4H-SiC (P6_3mc), Ge–P defect pair (Ge(Si)–P(C)); HSE; net spin moment (charge +1): 0 μB
α-quartz SiO2 (P3221), Mg on Si's site; HSE; net spin moment (charge -1): 1 μB; net spin moment (charge -2): 0 μB
wurtzite AlN, B–Ca defect pair (B(Al)–Ca(Al)); HSE; net spin moment (charge +1): 2 μB; net spin moment (charge 0): 1 μB; net spin moment (charge -1): 0 μB
monoclinic HfO2 (P21/c), C on O's site next to Sn on Hf's site; HSE (remark: some electrons of C_O–Sn_Hf(-4) may be the host's own); net spin moment (charge -4): 0 μB